orthorhombic CsWO6As [Fddd] by r2SCAN meta-GGA => volume 16.7 Å³ per atom
TlSn2Se2Cl [Pmn21] by r2SCAN meta-GGA => density-of-states mass of the electrons 0.46 mₑ, electron mass in the lightest direction 0.15 mₑ, electron mass in the heaviest direction 1.60 mₑ, electrons' distance to the next band at their edge 0.31 eV, density-of-states mass of the holes 0.78 mₑ, hole mass in the lightest direction 0.14 mₑ
cubic PtZrGe [F-43m] by PET-OMAD-S (machine-learned potential) => bulk modulus 149 GPa
half-Heusler TiPtGe [F-43m] by GGA-PBEsol => static dielectric constant 23.9
orthorhombic AlMnSr2O5 [Ima2] by r²SCAN+U => formation energy -2.98 eV per atom
Zr2CSb [P63/mmc] by r2SCAN meta-GGA => density 7.28 g/cm³, energy above competing phases 13 meV/atom, cohesive energy 6.29 eV/atom, states at Fermi level 0.50 per eV per atom
epsilon-titanium hydride by LDA (VWN) => resistivity times mean free path, ρλ (in the basal plane) 15.62 10⁻¹⁶ Ω m², resistivity times mean free path, ρλ (along c) 13.47 10⁻¹⁶ Ω m²
InTaS2 [P63/mmc] by r²SCAN, from the optical spectrum => plasma energy of the free electrons 4.02 eV